Simulation summary

B27-TiB | PBEsol | cell volume: 83.22 Å³ | number of atoms in the cell: 8
LuAl3O6 (R3) | PBEsol | unit-cell volume (hexagonal axes, 30 atoms): 286.2 Å³ | volume per atom: 9.539 Å³
Sc4FeTe (C2/c) | PBEsol | unit-cell volume: 508.9 Å³ | number of formula units Z: 4
Al1 Ga1 In2 Sb4 (Amm2) | r2SCAN+D3(BJ)-ATM | cell volume V: 506.3 Å³ | number of formula units Z: 2 | volume per atom: 31.65 Å³
Fe5Co3 (I4/mmm) | MEAM (force field) | cell volume: 186.5 Å³ | number of atoms in the cell: 16
chalcopyrite CuGaSe2 | PBEsol | volume of the unit cell (Z = 4): 344.7 Å³
Fe5Co4Pt (P4/mmm) | r2SCAN | unit cell volume (10 atoms): 119.6 Å³
P2 Sr1 Zn2 (P-3m1) | LAK | unit-cell volume: 105.9 Å³ | number of atoms in the cell: 5